DFT results

r²SCAN+rVV10 predicts that NbNiTe₂ [No. 14] has an interlayer distance in the bulk crystal of 7.32 angstrom and a minimum interlayer atom–atom distance of 3.89 angstrom.

r²SCAN+rVV10 gives Hf₂GaTe [No. 63] an interlayer distance in the bulk crystal of 12.27 angstrom and a minimum interlayer atom–atom distance of 3.95 angstrom.